Calculated properties

When Cu₂ZnO₂ (space group P2₁2₁2₁) is calculated with r2SCAN+rVV10, the bulk modulus is 41 GPa.